Computed values

InV3O8 (space group P1)
functional: Boltzmann equation in the hybrid HSE06
remark: without scattering by spins
ratio of the best direction's lattice thermal conductivity to the worst's at 300 K by the Boltzmann equation in HSE06: 1.59
lattice thermal conductivity in its worst direction at 300 K by the Boltzmann equation in HSE06: 2.72 W/(m K)
mean lattice thermal conductivity at 300 K by the Boltzmann equation in HSE06: 3.61 W/(m K)
mean lattice thermal conductivity in HSE06 at 300 K in grains of 50 nm: 2.4 W/(m K)